Computed values

At the hybrid DFT (HSE06) level, Mo₆AgSe₈ Chevrel phase shows a density of states N(E) averaged over approximately E_F ± 0.4 eV of 0.414 states/eV per atom.
At the DFT (r2SCAN) level, BaCuP in I4₁md, #109 shows a softest optical mode frequency at q = 0 (negative if unstable) of 68.98 1/cm.
At the DFT (r2SCAN) level, CaCo₂In₃ in Cmcm, #63 shows a plasma frequency ω_p of 3.45 eV, a root-mean-square Fermi velocity of 4.96 ×10⁵ m/s, an interconnect figure of merit ρλ of 22.8 ×10⁻¹⁶ Ω m², a smallest principal plasma frequency of 3.27 eV, a ħω_p (max) of 3.73 eV and an electrical resistivity times electron mean free path (ρ·λ) for transport along the best axis of 19.0 ×10⁻¹⁶ Ω m².
At the r²SCAN+rVV10 level, amorphous As31Sb22Ge12Te35 (remark: a learned potential made the glass) shows a volumetric mass density of 5.565 g/cm^3, a Young's modulus of 25.353 GPa, an average coordination number of 2.833, an average bond length of 2.688 angstrom and a formation energy per atom (E_form) of 0.069 eV/atom.
According to DFT (r2SCAN), Pd₅SnSi in P4/mmm, #123 has a plasma frequency along the a axis of 3.5 eV and a c-axis plasma frequency of 3.7 eV.
At the DFT (r2SCAN) level, Ba₆PtZn in P3̄1c, #163 shows a μ_0M_s of 0.005 T and a spin polarization of the density of states at the Fermi level of 10 %.
According to DFT (r2SCAN), Sr₂Pd₄Sb₃ in Cmce, #64 has a 4d-projected local density of states at the Fermi level per eV per strontium atom of 0.22, a 4d-projected local density of states at the Fermi level per eV per palladium atom of 0.24, a 5s-projected local density of states at the Fermi level per eV per antimony atom of 0.044 and a 5p-projected local density of states at the Fermi level per eV per antimony atom of 0.43.
According to DFT (r2SCAN), ZnO (0001) with a NiSb overlayer has an interfacial energy of 1.15 J/m^2.
At the r²SCAN+rVV10 level, non-crystalline LaHfOx (La:Hf = 83:17) (remark: a learned potential made the glass) shows a high-frequency dielectric constant ε_∞ of 4.39 and a static dielectric constant (electronic + ionic) of 27.1.
At the DFT (r2SCAN) level, Hf₅Ti in Imm2, #44 shows a cohesive energy with SOC of 5.77 eV/atom.
According to r²SCAN+rVV10, Ge₂Te₃ in R3̄m, #166 has a compression modulus of 34 GPa.
According to optB88-vdW, La2Se3 in R-3c has a volume per atom of 33.9 Å3/atom.